Calculated properties

Crystal  Space group  Theory  E<sub>onset</sub> (direct absorption, α = 1/μm) [eV]  Calculated optical absorption onset relative to E<sub>g</sub> [eV]  E<sub>onset</sub> (direct absorption, α = 10/μm) [eV]  Direct absorption coefficient at 589 nm [per μm]  η<sub>max</sub> of an ideal 0.5 μm thick solar cell (direct transitions only) [%]
Cs<sub>2</sub>RbScF<sub>6</sub>  #87  r2SCAN shifted to the HSE06 gap  9.01  0.21  9.31  0.00  0.0